formula & symmetry & lab value & method & molar heat capacity C$_{p}$ at 300 K using a machine-learning force field [J/(mol K)] \\
\hline
Tb$_{3}$ZnTl$_{2}$ & P$\bar{3}$m1, No. 164 & - & a learned potential, quasi-harmonic to first order, at constant pressure, on a structure that the potential relaxed and DFT didn't & 150.0 \\
NbSiAs & P4/nmm & - & PET-OMAD, quasi-harmonic to first order, at constant pressure (on a structure that the potential relaxed and DFT didn't) & 68.1 \\
ScPtAl & Pnma, No. 62 & - & PET-OMat, quasi-harmonic to first order, at constant pressure, on a structure that the potential relaxed and DFT didn't & 70.2 \\
NaYCu$_{2}$O$_{4}$ & P4/mmm, No. 123 & - & a learned potential, quasi-harmonic to first order, at constant pressure, on a structure that the potential relaxed and DFT didn't & 167.2 \\
OsTe2 & Pa-3 & - & a learned potential, quasi-harmonic to first order, at constant pressure, on a structure that the potential relaxed and DFT didn't & 71.4 \\
NbP2 & C2/m & - & PET-OMAD, quasi-harmonic to first order, at constant pressure (on a structure that the potential relaxed and DFT didn't) & 65.4 \\
Ca4FeO5 & R-3m & - & a learned potential, quasi-harmonic to first order, at constant pressure, on a structure that the potential relaxed and DFT didn't & 214 \\
SrTiN$_{2}$ & P4/nmm, No. 129 & - & PET-OMAD, quasi-harmonic to first order, at constant pressure (on a structure that the potential relaxed and DFT didn't) & 78.4 \\
Lu3Pd3Sb2As & P-62m & - & a learned potential, quasi-harmonic to first order, at constant pressure, on a structure that the potential relaxed and DFT didn't & 224.1 \\
Gd3TiBi5 & P63/mcm & - & a learned potential, quasi-harmonic to first order, at constant pressure, on a structure that the potential relaxed and DFT didn't & 225.9 \\
niobium diarsenide (NbAs2) & C2/m, No. 12 & - & a learned potential, quasi-harmonic to first order, at constant pressure, on a structure that the potential relaxed and DFT didn't & 69.6 \\
LiAuTe & F$\bar{4}$3m, No. 216 & - & a learned potential, quasi-harmonic to first order, at constant pressure, on a structure that the potential relaxed and DFT didn't & 74.1 \\
zirconium monophosphide (ZrP) & P6$_{3}$/mmc, No. 194 & - & PET-OMAD, quasi-harmonic to first order, at constant pressure (on a structure that the potential relaxed and DFT didn't) & 44.6 \\
Na$_{3}$Li$_{3}$Cr$_{2}$F$_{12}$ & Ia$\bar{3}$d, No. 230 & - & a learned potential, quasi-harmonic to first order, at constant pressure, on a structure that the potential relaxed and DFT didn't & 420 \\
Ti$_{2}$WRe & Fm$\bar{3}$m, No. 225 & - & PET-OMAD, quasi-harmonic to first order, at constant pressure (on a structure that the potential relaxed and DFT didn't) & 94.0 \\
zinc germanium arsenide (ZnGeAs2) & I$\bar{4}$2d, No. 122 & - & a learned potential, quasi-harmonic to first order, at constant pressure, on a structure that the potential relaxed and DFT didn't & 93.2 \\
Li6LaPd8Ga2 & I4/mmm & - & a learned potential, quasi-harmonic to first order, at constant pressure, on a structure that the potential relaxed and DFT didn't & 389 \\
HfZr$_{2}$ & P6/mmm, No. 191 & - & PET-OMAD, quasi-harmonic to first order, at constant pressure (on a structure that the potential relaxed and DFT didn't) & 73.5 \\
Ca$_{3}$Pd$_{2}$Zn$_{4}$Ga$_{5}$ & Immm, No. 71 & - & a learned potential, quasi-harmonic to first order, at constant pressure, on a structure that the potential relaxed and DFT didn't & 347 \\
Nd4N3S & Pm-3m & - & a learned potential, quasi-harmonic to first order, at constant pressure, on a structure that the potential relaxed and DFT didn't & 188.8 \\
BaOs4Bi12 & Im-3 & - & a learned potential, quasi-harmonic to first order, at constant pressure, on a structure that the potential relaxed and DFT didn't & 420 \\
Ca$_{2}$MgNi$_{3}$N$_{3}$ & C2/c, No. 15 & - & a learned potential, quasi-harmonic to first order, at constant pressure, on a structure that the potential relaxed and DFT didn't & 184.5 \\
Dy$_{2}$HgSn & Fm$\bar{3}$m, No. 225 & - & a learned potential, quasi-harmonic to first order, at constant pressure, on a structure that the potential relaxed and DFT didn't & 100.8 \\
TbTeBr & Pnma & - & a learned potential, quasi-harmonic to first order, at constant pressure, on a structure that the potential relaxed and DFT didn't & 74.7 \\
PrPdCd$_{2}$Zn$_{2}$ & Amm2, No. 38 & - & a learned potential, quasi-harmonic to first order, at constant pressure, on a structure that the potential relaxed and DFT didn't & 150.0 \\
La2Cu3Cd14 & R-3m & - & a learned potential, quasi-harmonic to first order, at constant pressure, on a structure that the potential relaxed and DFT didn't & 481 \\
Y$_{3}$Tc & Pnma, No. 62 & - & a learned potential, quasi-harmonic to first order, at constant pressure, on a structure that the potential relaxed and DFT didn't & 97.6 \\
Zr6RuAs2 & P-62m & - & a learned potential, quasi-harmonic to first order, at constant pressure, on a structure that the potential relaxed and DFT didn't & 216.0 \\
Th$_{2}$PtGe$_{2}$ & P$\bar{3}$m1, No. 164 & - & PET-MAD, quasi-harmonic to first order, at constant pressure (on a structure that the potential relaxed and DFT didn't) & 122.5 \\
YRhP & P6$_{3}$/mmc, No. 194 & - & PET-OMAD, quasi-harmonic to first order, at constant pressure, on a structure that the potential relaxed and DFT didn't & 70.2 \\
manganese dioxide (MnO2) & P2/m, No. 10 & MnO2 (rutile, P42/mnm): heat capacity = 54.02 J/(mol K) (298 K) & PET-OMat, quasi-harmonic to first order, at constant pressure (on a structure that the potential relaxed and DFT didn't) & 53.7 \\
Y$_{2}$Ag$_{2}$Sn & P4/mbm, No. 127 & - & a learned potential, quasi-harmonic to first order, at constant pressure, on a structure that the potential relaxed and DFT didn't & 124.5 \\